compound & symmetry & functional & θ$_{D}$ from the mean sound velocity [K] \\
\hline
Li7Cu & Fmmm & GGA-PBEsol & 281.8 \\
yttrium bismuth vanadium oxide YBiV$_{2}$O$_{8}$ & I$\bar{4}$m2 & GGA-PBEsol & 398.7 \\